Calculations on orthorhombic Ce1 Na2 Se3 (Cmmm) with r²SCAN+rVV10 yield a formation energy from the elements of -1.59 eV/atom.

Calculations on orthorhombic Ba2 O6 Pb1 Ti1 (Amm2) (ε = -4.5% along [100], all other strain components zero) with HSE06 hybrid DFT yield a calculated minimum direct energy gap of 3.284 eV.